compound; symmetry; theory; mean atomic volume [Å³/atom]
monoclinic MoZr3N6; #12; r²SCAN; 13